With DFT-PBEsol, we obtain for cubic intermetallic ScZr3 [#221] a unit cell volume of 89.08 Å³ and a number of formula units Z of 1.
With DFT (LDA), we obtain for Ca2HfSnO6 [P21/c] a conventional cell volume (Z = 2) of 242.1 Å³.
Calculations on Hf4Se5Te3 [Pm] with rVV10 yield a conventional cell volume (12 atoms) of 338.2 Å³.
With HSE06+D3, we obtain for orthorhombic yttrium chloride (YCl3) [#59] a unit cell volume of 231.7 Å³, a number of atoms in the cell of 8 and a volume per atom of 28.97 Å³.
With DFT-PBEsol, we obtain for cubic vanadium hafnium silicide (V2HfSi) [#225] (remark: doubtful) a volume of the unit cell (16 atoms) of 228.1 Å³ and a volume per atom of 14.26 Å³.
Calculations on BaYCuTe2S [Cmcm] with DFT-r2SCAN yield a unit cell volume (Z = 4) of 674.6 Å³.
Calculations on tetragonal Ba2BO3I [#113] with DFT-PBE yield a unit cell volume of 358.7 Å³ and a number of atoms in the cell of 14.
Calculations on indium antimonide (InSb) with DFT-PBEsol yield a unit cell volume (Z = 4) of 277.6 Å³.
Calculations on tetragonal barium lithium nitride (BaLiN) [#107] with SevenNet-l3i5 (machine-learned potential) yield a conventional cell volume (Z = 2) of 121.6 Å³ and a volume per atom of 20.26 Å³.
Calculations on rhombohedral lead magnesium selenide (PbMgSe2) [#160] with DFT (LDA) yield a cell volume (hexagonal axes) of 331.8 Å³, a number of formula units Z of 3 and a volume per atom of 27.65 Å³.
With r²SCAN0, we obtain for NaCl-type SrO a unit cell volume (8 atoms) of 135.6 Å³.
With MACE-MPA-0 (machine-learned potential), we obtain for tetragonal GeHf3O8 [#115] a cell volume V (Z = 1) of 336.7 Å³.